Computed values

formula & symmetry & method & result \\
\hline
Rb$_4$KU$_3$O$_{12}$ & Im$\bar{3}$m, #229 & r2SCAN & energy above hull 30 meV/atom; cohesive energy 5.52 eV/atom; states at Fermi level 0.53 per eV per atom; unenhanced Sommerfeld coefficient 25.2 mJ/(mol K²); density 6.17 g/cm³; formation energy with spin-orbit coupling -2.850 eV/atom \\
Rh$_8$In & I4/mmm, #139 & r2SCAN & energy above hull 67 meV/atom; cohesive energy 5.15 eV/atom; states at Fermi level 1.38 per eV per atom; unenhanced Sommerfeld coefficient 29.34 mJ/(mol K²); density 12.01 g/cm³ \\
Hf$_3$Ti$_4$TaN$_8$ & R$\bar{3}$m, #166 & r2SCAN & energy above hull 72 meV/atom; cohesive energy 7.04 eV/atom; states at Fermi level 0.39 per eV per atom; unenhanced Sommerfeld coefficient 14.7 mJ/(mol K²); density 10.12 g/cm³; formation energy with spin-orbit coupling -1.786 eV/atom \\
HfPdAu & Cmmm, #65 & r2SCAN & energy above hull 29 meV/atom; cohesive energy 5.41 eV/atom; states at Fermi level 0.25 per eV per atom; unenhanced Sommerfeld coefficient 1.77 mJ/(mol K²); density 15.19 g/cm³; formation energy with spin-orbit coupling -0.801 eV/atom \\
Ba$_3$Sn$_2$Ge$_2$ & Immm, #71 & r2SCAN & energy above hull 71 meV/atom; cohesive energy 3.60 eV/atom; states at Fermi level 0.58 per eV per atom; unenhanced Sommerfeld coefficient 9.59 mJ/(mol K²); density 5.45 g/cm³; formation energy with spin-orbit coupling -0.684 eV/atom \\
Hf$_2$Fe$_5$GeB$_2$ & P4/mbm, #127 & r2SCAN & energy above hull 196 meV/atom; cohesive energy 5.52 eV/atom; states at Fermi level 0.45 per eV per atom; unenhanced Sommerfeld coefficient 10.6 mJ/(mol K²); density 10.42 g/cm³; formation energy with spin-orbit coupling -0.296 eV/atom \\
Zr$_2$VZn & P4/mmm, #123 & r2SCAN & energy above hull 0.0 meV/atom; cohesive energy 4.56 eV/atom; states at Fermi level 0.37 per eV per atom; unenhanced Sommerfeld coefficient 3.52 mJ/(mol K²); density 6.54 g/cm³ \\
YTaFe2 & P4/mmm & r2SCAN & energy above hull 213 meV/atom; cohesive energy 5.20 eV/atom; states at Fermi level 0.88 per eV per atom; unenhanced Sommerfeld coefficient 8.28 mJ/(mol K²); density 8.94 g/cm³; formation energy with spin-orbit coupling 0.146 eV/atom \\
Ag$_3$In$_2$Ga & Cmcm, #63 & r2SCAN & energy above hull 69 meV/atom; cohesive energy 2.69 eV/atom; states at Fermi level 0.35 per eV per atom; unenhanced Sommerfeld coefficient 4.86 mJ/(mol K²); density 8.46 g/cm³ \\
Sr$_2$Rh$_3$PtAs$_4$ & P$\bar{4}$m2, #115 & r2SCAN & energy above hull 76 meV/atom; cohesive energy 4.54 eV/atom; states at Fermi level 0.57 per eV per atom; unenhanced Sommerfeld coefficient 13.4 mJ/(mol K²); density 8.52 g/cm³; formation energy with spin-orbit coupling -0.822 eV/atom \\
Ca$_2$Pt$_3$In & R$\bar{3}$m, #166 & r2SCAN & energy above hull 33 meV/atom; cohesive energy 4.89 eV/atom; states at Fermi level 0.41 per eV per atom; unenhanced Sommerfeld coefficient 5.82 mJ/(mol K²); density 10.84 g/cm³; formation energy with spin-orbit coupling -0.923 eV/atom \\
SrLaZn4 & P6/mmm & r2SCAN & energy above hull 0.0 meV/atom; cohesive energy 2.26 eV/atom; states at Fermi level 0.96 per eV per atom; unenhanced Sommerfeld coefficient 13.56 mJ/(mol K²); density 5.64 g/cm³ \\
Na3Rh2US6 & C2/m, no. 12 & r2SCAN & energy above hull 61 meV/atom; cohesive energy 4.32 eV/atom; states at Fermi level 0.06 per eV per atom; unenhanced Sommerfeld coefficient 1.8 mJ/(mol K²); density 5.09 g/cm³; formation energy with spin-orbit coupling -1.206 eV/atom \\
Mn$_6$SiB$_2$ & Immm, #71 & r2SCAN & energy above hull 85 meV/atom; cohesive energy 4.30 eV/atom; states at Fermi level 0.44 per eV per atom; unenhanced Sommerfeld coefficient 9.36 mJ/(mol K²); density 6.69 g/cm³ \\
NbMoB$_2$ & Pmc2$_1$, #26 & r2SCAN & energy above hull 14 meV/atom; cohesive energy 6.79 eV/atom; states at Fermi level 0.43 per eV per atom; unenhanced Sommerfeld coefficient 4.08 mJ/(mol K²); density 8.05 g/cm³ \\
Hf$_2$Ru$_5$SiB$_2$ & P4/mbm, #127 & r2SCAN & energy above hull 0.0 meV/atom; cohesive energy 6.92 eV/atom; states at Fermi level 0.36 per eV per atom; unenhanced Sommerfeld coefficient 8.5 mJ/(mol K²); density 11.73 g/cm³; formation energy with spin-orbit coupling -0.798 eV/atom \\
La$_4$YC$_{10}$ & Fmmm, #69 & r2SCAN & energy above hull 35 meV/atom; cohesive energy 6.71 eV/atom; states at Fermi level 0.33 per eV per atom; unenhanced Sommerfeld coefficient 11.7 mJ/(mol K²); density 5.12 g/cm³ \\
YV$_6$Sn$_2$Ge$_4$ & P6/mmm, #191 & r2SCAN & energy above hull 69 meV/atom; cohesive energy 4.56 eV/atom; states at Fermi level 0.26 per eV per atom; unenhanced Sommerfeld coefficient 8.1 mJ/(mol K²); density 7.22 g/cm³; formation energy with spin-orbit coupling -0.394 eV/atom \\
Fe$_{12}$NiGe$_3$ & Pm$\bar{3}$m, #221 & r2SCAN & energy above hull 71 meV/atom; cohesive energy 4.53 eV/atom; states at Fermi level 0.65 per eV per atom; unenhanced Sommerfeld coefficient 24.3 mJ/(mol K²); density 8.20 g/cm³ \\
MgAgBi & R3m, #160 & r2SCAN+rVV10 & energy above hull 91 meV/atom; cohesive energy 2.59 eV/atom; states at Fermi level 0.22 per eV per atom; unenhanced Sommerfeld coefficient 1.53 mJ/(mol K²); density 7.76 g/cm³; formation energy with spin-orbit coupling -0.069 eV/atom \\
ScCuZn & Amm2, #38 & r2SCAN & energy above hull 12 meV/atom; cohesive energy 3.46 eV/atom; states at Fermi level 0.61 per eV per atom; unenhanced Sommerfeld coefficient 4.32 mJ/(mol K²); density 6.19 g/cm³ \\
Au$_{10}$Al$_2$Bi & Fmmm, #69 & r2SCAN & energy above hull 65 meV/atom; cohesive energy 3.46 eV/atom; states at Fermi level 0.30 per eV per atom; unenhanced Sommerfeld coefficient 9.2 mJ/(mol K²); density 15 g/cm³; formation energy with spin-orbit coupling -0.096 eV/atom \\
Cu$_{13}$MoSi$_3$S$_{16}$ & P$\bar{4}$3n, #218 & r2SCAN & energy above hull 0.0 meV/atom; cohesive energy 4.10 eV/atom; states at Fermi level 0.37 per eV per atom; unenhanced Sommerfeld coefficient 29.0 mJ/(mol K²); density 4.40 g/cm³ \\
rock-salt ScBi & Fm-3m & r2SCAN+rVV10 & energy above hull 6 meV/atom; cohesive energy 4.24 eV/atom; states at Fermi level 0.16 per eV per atom; unenhanced Sommerfeld coefficient 0.74 mJ/(mol K²); density 7.88 g/cm³; formation energy with spin-orbit coupling -0.841 eV/atom \\
SrFeTa2N4 & Cmcm & r2SCAN & energy above hull 132 meV/atom; cohesive energy 6.20 eV/atom; states at Fermi level 0.13 per eV per atom; unenhanced Sommerfeld coefficient 2.40 mJ/(mol K²); density 9.98 g/cm³; formation energy with spin-orbit coupling -1.008 eV/atom \\
V8CrMn2 & C2/m & r2SCAN & energy above hull 48 meV/atom; cohesive energy 4.34 eV/atom; states at Fermi level 1.06 per eV per atom; unenhanced Sommerfeld coefficient 27.4 mJ/(mol K²); density 6.69 g/cm³ \\
LaYRh$_4$In$_2$ & P$\bar{6}$m2, #187 & r2SCAN & energy above hull 106 meV/atom; cohesive energy 4.99 eV/atom; states at Fermi level 0.52 per eV per atom; unenhanced Sommerfeld coefficient 9.84 mJ/(mol K²); density 9.02 g/cm³ \\
MgInGa6 & Pmm2 & r2SCAN & energy above hull 95 meV/atom; cohesive energy 2.61 eV/atom; states at Fermi level 0.35 per eV per atom; unenhanced Sommerfeld coefficient 6.56 mJ/(mol K²); density 5.86 g/cm³ \\
IrPt & P4/nmm, #129 & r2SCAN & energy above hull 15 meV/atom; cohesive energy 6.39 eV/atom; states at Fermi level 0.95 per eV per atom; unenhanced Sommerfeld coefficient 4.48 mJ/(mol K²); density 21.78 g/cm³; formation energy with spin-orbit coupling 0.021 eV/atom \\
CaYZn$_4$ & Immm, #71 & r2SCAN & energy above hull 18 meV/atom; cohesive energy 2.38 eV/atom; states at Fermi level 0.48 per eV per atom; unenhanced Sommerfeld coefficient 6.84 mJ/(mol K²); density 5.26 g/cm³ \\
ZrNiPt$_6$ & C2/m, #12 & r2SCAN & energy above hull 87 meV/atom; cohesive energy 6.08 eV/atom; states at Fermi level 0.84 per eV per atom; unenhanced Sommerfeld coefficient 15.84 mJ/(mol K²); density 17.77 g/cm³; formation energy with spin-orbit coupling -0.510 eV/atom \\
MnCo$_2$GaN & P4/mmm, #123 & r2SCAN & energy above hull 172 meV/atom; cohesive energy 4.24 eV/atom; states at Fermi level 0.52 per eV per atom; unenhanced Sommerfeld coefficient 6.10 mJ/(mol K²); density 7.82 g/cm³ \\